r²SCAN+U run on Ca₂ZnFeSi₄O₁₂ (space group C2, no. 5) finished: E_above_hull = 6 meV atom⁻¹, crystallographic density D_x = 3.75 g/cc
HSE run on CaTiGe₂O₇ (space group C2, no. 5) finished: computed smallest direct gap = 5.00 eV, computed E_g^SOC = 4.94 eV
r²SCAN+U run on Cu₅O₂(AsO₄)₂ (space group P1̄, no. 2) finished: crystallographic density D_x = 5.30 g/cc, E_hull (compound itself excluded from the hull) = 8 meV atom⁻¹
r²SCAN and r²SCAN+rVV10 run on ordered Mg₀.₅Hg₀.₅Se (space group Pmn2₁, no. 31) finished: largest electro-optic tensor element r_ij = 11.9 pm/V, (n³r)_max = 219 pm/V, largest n³r divided by the dielectric constant along the field = 16.6 pm/V
HSE run on AgBiO₂ (space group R3̄m, no. 166) finished: average volume per atom = 18 A^3/atom
the study of a defect (r²SCAN, against HSE06's band edges) run on ZnBeSi₂N₄ (space group I4̄, no. 82), magnesium at an interstitial site (Mgᵢ) finished: E_form (mid-gap Fermi level, growth conditions favoring the defect) = 5.87 eV, midgap interstitial formation energy E_form relative to the elemental phase = 4.26 eV
r²SCAN run on Sr₂Mg₅Ag₄ (space group Immm, no. 71) finished: CIE L* = 91, a* value = 0.00, CIE 1976 b* coordinate = 4, chroma in the CIE L*a*b* colour space = 4
r²SCAN+rVV10 run on Bi2Sn3Se6 (space group R-3m) finished: E_above_hull = 22 meV atom⁻¹, atomization energy per atom = 3.32 eV per atom, crystallographic density D_x = 6.76 g/cc, formation energy with SOC = -0.389 eV per atom [experiment: Bi2Sn3Se6 (cubic, Fm-3m): density = 6.5578 g/cm³ (calculated from X-ray cell)]
r²SCAN run on Mg₅Rh₄Ir (space group P4/mmm, no. 123) finished: stiffness matrix element C11 = 200 GPa, stiffness matrix element C12 = 97.9 GPa, stiffness matrix element C13 = 102 GPa, stiffness matrix element C33 = 199 GPa, stiffness matrix element C44 = 83.4 GPa, stiffness matrix element C66 = 84.9 GPa
r²SCAN run on Ba₃Co₂RuO₉ (space group Cm, no. 8), 99Ru Mössbauer spectroscopy finished: Ru isomer shift δ (vs. Ru metal) = -0.01 mm/s, nuclear quadrupole coupling constant of ruthenium = -0.12 mm/s, V_zz(Ru) = -1.49 ×10²¹ V/m², Ru quadrupolar asymmetry parameter η_Q = 0.64
HSE06 + SOC run on interface of In₀.₀₆₂₅Al₀.₉₃₇₅P₀.₉₃₇₅Sb₀.₀₆₂₅ with Ge on a (110) Ge substrate (remark: this method failed a lab check: barrier for electrons) finished: conduction band discontinuity ΔE_c (positive if higher in Ge) = 0.173 eV
r²SCAN run on Ca₃BeN₂O (space group P4/mmm, no. 123) finished: hole effective mass (harmonic mean over directions) = 0.753 m_e, VRH shear modulus G = 51.08 GPa, Hill Young's modulus E_H = 130.8 GPa, elastic constant C11 = 193.7 GPa, elastic constant C12 = 42.52 GPa
r²SCAN run on amorphous O₆₃.₆₄La₁₈.₁₈Si₁₈.₁₈, zirconium incorporated on the lanthanum site (Zr_La), avg. over sites (remark: the same calculation in HSE06 failed its lab check; a learned potential made the glass) finished: (+1/0) thermodynamic transition level above the valence band edge = 4.04 eV, (0/-1) thermodynamic transition level above the valence band edge = 4.08 eV, (+1/-1) thermodynamic transition level above the valence band edge = 4.06 eV
GGA-PBEsol run on Tm₂In (space group P6₃/mmc, no. 194), at p = 4 GPa finished: magnetic moment per atom = 0.9 Bohr magnetons per atom
OFR2 run on BaPdZn₃ (space group Pm3̄m, no. 221), at p = 6 GPa finished: average volume per atom = 21 A^3/atom
r²SCAN+rVV10 with HSE06 band edges run on Fm-3m Al(110) on Fdd2 Au2O3(110) (remark: this method failed a lab check: a barrier's change between two metals on one substrate) finished: Schottky barrier height for electrons = 0.873 eV, Schottky barrier height for holes = 1.63 eV
r²SCAN+rVV10 run on Fe₂SeS₂ (space group C2/c, no. 15) finished: E_form = -0.4 eV per atom
r²SCAN run on Fe₅Co₂ (space group R3̄m, no. 166) finished: density of electronic states at ε_F = 0.29 per eV per atom
HSE06 + SOC run on Ba2ZrSnO6 (space group Fm-3m), holes finished: S (900 K, doping 1e+18 cm⁻³) = 842 uV/K, S (900 K, doping 1e+19 cm⁻³) = 643 uV/K, S (900 K, doping 1e+20 cm⁻³) = 445 uV/K, S (900 K, doping 1e+21 cm⁻³) = 247 uV/K
r²SCAN+rVV10 run on TiF₄ (space group I4/mmm, no. 139) finished: monolayer thickness between outermost atomic centers = 3.54 Å, lattice strain on going from bulk to free-standing monolayer = 0.0 %, stacking period per layer in the parent crystal = 3.92 Å, min. interlayer contact length = 2.76 Å
HSE run on Cs4RbCuO2S (space group P4/mmm) (remark: doubtful: it includes the strain energy of another functional's geometry) finished: E_form = -1.0 eV per atom
r²SCAN run on YMgTiN₃ (space group Pnma, no. 62) finished: computed smallest direct gap = 2.06 eV
r²SCAN+U run on GeWO₄ (space group Cmmm, no. 65) finished: E_form = -1.9 eV per atom
r²SCAN+rVV10 run on 1L-ZrSe₂/1L-WSe₂ finished: interlayer binding energy = 15.54 meV/Å^2, interlayer distance = 3.552 Å, interface dipole energy = 0.095 eV
r²SCAN run on Rh₃Sn (space group I4/mmm, no. 139) finished: magnetic ordering (Curie) temperature = 167 K, mean-field ordering temperature = 202 K, θ_CW = 202 K, energy width of the spin-wave spectrum = 153 meV
r²SCAN run on La2PdCu3 (space group Fmmm) finished: bulk modulus B = 77 GPa
r²SCAN+rVV10 run on RbFeSeS (space group Immm, no. 71) finished: m_e* (DOS) = 11 m_e, effective density of states in the conduction band at 300 K = 9.6e+20 cm^-3, energy offset of the next same-spin conduction band = 0.00 eV, effective mass of holes = 1.2 m_e, valence band DOS mass = 2.6 m_e, N_v at 300 K = 1e+20 cm^-3
r²SCAN+rVV10 run on Be₂(BO₃)(NO₃) (space group P1, no. 1) finished: bulk modulus B = 58 GPa
r²SCAN run on Li₃TiPt₄ (space group I4/mmm, no. 139) finished: V_zz(Ti) = -0.38 ×10²¹ V/m², Ti quadrupolar asymmetry parameter η_Q = 0.00, magnitude of C_Q(Ti) = 2.28 MHz, Ti NQR frequency ν_NQR (highest line) = 0.488 MHz
HSEsol+SOC run on V₆SnSb (space group Pm3̄, no. 200) finished: computed VBM–CBM gap = 0.0 eV
r²SCAN with HSE06 band edges run on ordered In₀.₂₅Ga₁.₇₅O₃ (space group P1̄, no. 2), vacant gallium site (Va_Ga), Wyckoff site 2i, x = 0.16, y = 0.67, z = 0.05 finished: PL band width W(300 K) for hole capture by the -1 state = 0.58 eV
r²SCAN+rVV10 run on GaSnBiTe (space group R3m, no. 160) finished: Ga 4s partial density of states at the Fermi level per eV per Ga atom = 0.022, Ga 4p partial density of states at the Fermi level per eV per Ga atom = 0.006, Sn 5s partial density of states at the Fermi level per eV per Sn atom = 0.011, Sn 5p partial density of states at the Fermi level per eV per Sn atom = 0.026, Bi 6s partial density of states at the Fermi level per eV per Bi atom = 0.002, Bi 6p partial density of states at the Fermi level per eV per Bi atom = 0.051